Calculated properties

tetragonal CoPbS₂ (P4/nmm), spins alternating (100) planes / AM05 (remark: doubtful: it includes the strain energy of another functional's geometry) / total energy with respect to the ferromagnetically initialised solution: -0.20 meV per Co atom
rhombohedral Al₆Co (R-3m), spins alternating (11-20) planes / MS-PBEl (remark: doubtful: it includes the strain energy of another functional's geometry) / total energy with respect to the ferromagnetically initialised solution: -4.67 meV per Co atom
hexagonal Co₃N (P6₃22), no spin / PBEsol+SOC (remark: doubtful: it includes the strain energy of another functional's geometry) / total energy with respect to the ferromagnetically initialised solution: 18.12 meV per Co atom
monoclinic BC₃Co₈ (C2/m), no spin / SCAN+rVV10 (remark: doubtful: it includes the strain energy of another functional's geometry) / total energy with respect to the ferromagnetically initialised solution: 25.24 meV per Co atom
tetragonal Co₅Pd₄ (I4/mmm), no spin / LDA (VWN) (remark: doubtful: it includes the strain energy of another functional's geometry) / total energy with respect to the ferromagnetically initialised solution: 266.6 meV per Co atom